Computed values

crystal; symmetry; method; result
K₃ClBr₂; #164; DFT (PBEsol); "volume of the conventional unit cell (Z = 1) 201.4 Å³; volume per atom 33.57 Å³"
InAuZr; #216; DFT (r2SCAN); "unit cell volume 270.8 Å³; number of atoms in the cell 12"
AlTlSBr₂; #71; r2SCAN+rVV10; "cell volume V (Z = 4) 594.6 Å³; volume per atom 29.73 Å³"
ZnY₂S₄; #227; DFT (PBEsol); "conventional cell volume 1282 Å³; number of atoms in the cell 56"
FrRb2SbTe4; I-42m; DFT (r2SCAN); "volume of the conventional unit cell 742.1 Å³; number of atoms in the cell 16"
GaIn₄P₄As; #44; DFT (PBEsol); "unit-cell volume 495.8 Å³; number of formula units Z 2"
X2 phase Y₂SiO₅; -; PBE+D3; "unit cell volume 859.5 Å³; number of formula units Z 8"
Co₂PdGe₂; #127; CHGNet 0.3.0 (machine-learned potential); "unit cell volume 130.9 Å³; number of atoms in the cell 10"
chalcopyrite AgGaS2; I-42d; DFT (PBEsol); conventional cell volume (Z = 4) 339.8 Å³
TmAgGe; P-62m; DFT (r2SCAN); "volume of the unit cell 178.8 Å³; number of formula units Z 3"
Ga₂In₂Au₄Sr₃; #164; DFT (r2SCAN); "unit cell volume 283.7 Å³; number of atoms in the cell 11"
MgV2O2F6; P1; r2SCAN+U; "unit-cell volume 150.0 Å³; number of atoms in the cell 11"
Sr2CaWO6; P21/c; DFT (PBE); unit cell volume (20 atoms) 283.8 Å³
MgRb₄F₆; #167; DFT (r2SCAN); "unit cell volume (hexagonal axes, 66 atoms) 1241 Å³; volume per atom 18.81 Å³"
CdPb₄Te₅; #139; PET-OMAD-S (machine-learned potential); unit cell volume (Z = 2) 644.1 Å³
Al₄Li₃RbH₄; #6; DFT (PBEsol); "unit-cell volume 236.8 Å³; number of formula units Z 1; volume per atom 19.73 Å³"
Al₁₅YEr₄; #166; DFT (r2SCAN); cell volume V (hexagonal axes, Z = 3) 1127 Å³
GaAu₆Ag₃; #11; DFT (r2SCAN); "volume of the conventional unit cell 347.2 Å³; number of formula units Z 2; volume per atom 17.36 Å³"
Ge₃As₂Te₆; #166; r2SCAN+D4; "cell volume (hexagonal axes) 898.3 Å³; number of formula units Z 3"
Al₃Pt₅; #65; DFT (PBEsol); "unit cell volume 230.5 Å³; number of atoms in the cell 16; volume per atom 14.41 Å³"
Al₄GaAs₂Sb₃; #119; DFT (r2SCAN); "unit cell volume (20 atoms) 535.2 Å³; volume per atom 26.76 Å³"
AlGa₂Ni₂; #164; SOGGA; cell volume V (5 atoms) 66.65 Å³
Zn₂PdPt₃Y₂; #156; AM05; cell volume (Z = 1) 144.7 Å³
Co₃Th₇; #186; DFT (r2SCAN); unit cell volume (Z = 2) 505.2 Å³